Computed values

Crystal  Space group  Theory  Remark  Result
AlSc2Rb3F12  P-1  r2SCAN meta-GGA  -  volume of the conventional unit cell (72 atoms) 1124 Å³
Sn2ScLiO6  R3  HSE06 hybrid DFT  -  volume of the unit cell (hexagonal axes, Z = 3) 343.9 Å³; volume per atom 11.46 Å³
PbFeCl5  C2/c  r²SCAN+U+rVV10  -  cell volume 891.0 Å³; number of formula units Z 4
AlIn4PSb4  R3m  PET-MAD-S 1.6 (machine-learned potential)  -  volume of the unit cell (hexagonal axes) 956.5 Å³; number of atoms in the cell 30
MnBi  P63/mmc  r2SCAN meta-GGA  -  cell volume (8 atoms) 197.0 Å³
WCuO3  P-1  r2SCAN meta-GGA  -  unit cell volume 1074 Å³; number of atoms in the cell 80
PbOsTaLi  F-43m  WC  -  cell volume 260.9 Å³; number of formula units Z 4
hexagonal Gd2O3  -  PET-OMat-S+D3(BJ) (machine-learned potential)  -  conventional cell volume (5 atoms) 70.59 Å³; volume per atom 14.12 Å³
NaLiHfZr3N6  P3112  DFT (PBEsol)  -  unit cell volume 423.7 Å³; number of atoms in the cell 36
Co7AgO8  R-3m  CHGNet 0.3.0 (machine-learned potential)  doubtful: it relaxed to a cell whose proportions differ from the given one's by over 8%  cell volume (hexagonal axes, Z = 3) 484.9 Å³; volume per atom 10.10 Å³
CuSr2Si  Amm2  MACE-MPA-0 (machine-learned potential)  -  volume of the unit cell (Z = 2) 230.6 Å³; volume per atom 28.83 Å³
InTa3  Cmmm  DFT (PBEsol)  -  cell volume V 147.6 Å³; number of atoms in the cell 8
BaSrFe2Rh2P4  C222  MS1  -  volume of the conventional unit cell (20 atoms) 365.6 Å³
Bi5Cu4U2  I4/mmm  DFT (PBEsol)  not the ground state  volume of the conventional unit cell 488.4 Å³; number of atoms in the cell 22
γ-P3N5  -  r2SCAN meta-GGA  -  volume of the conventional unit cell 149.9 Å³; number of atoms in the cell 16; volume per atom 9.370 Å³
VYO4  I4_1/amd  HSE06 hybrid DFT  -  volume of the conventional unit cell 317.8 Å³; number of atoms in the cell 24